{"compound": "Cs2PdI2Br4", "space_group": "I4/mmm", "method": "HSE06 with spin–orbit coupling", "undoped Seebeck coefficient (a, 600 K) [μV/K]": 227, "undoped Seebeck coefficient (a, 900 K) [μV/K]": 191, "undoped Seebeck coefficient (c, 600 K) [μV/K]": -852, "undoped Seebeck coefficient (c, 900 K) [μV/K]": -614}